Formula & Symmetry & Theory & Result \\
\hline
Ga2Al2As3Sb & Pmm2 & PET-OMAD-S (machine-learned potential) & unit cell volume 193.8 Å³; number of atoms in the cell 8 \\
Li2Cu & I4/mmm & DFT-r2SCAN & unit cell volume 87.18 Å³; number of atoms in the cell 6; volume per atom 14.53 Å³ \\
TlInF6 & R-3 & DFT-PBEsol & unit cell volume (hexagonal axes, Z = 3) 374.9 Å³ \\
BaPdH2 & P4/mmm & DFT-r2SCAN & cell volume V 61.68 Å³; number of formula units Z 1 \\
Nb6C & P4/mmm & DFT-r2SCAN & cell volume V 114.7 Å³; number of formula units Z 1; volume per atom 16.38 Å³ \\
ZnHg2SSe2 & Cmc2_1 & DFT-r2SCAN & cell volume 619.0 Å³; number of atoms in the cell 24; volume per atom 25.79 Å³ \\
Li4DyHo3S8 & R-3m & DFT-r2SCAN & unit cell volume (hexagonal axes, 48 atoms) 968.6 Å³ \\
WC-type HfS & - & DFT-PBEsol & unit-cell volume (2 atoms) 33.27 Å³ \\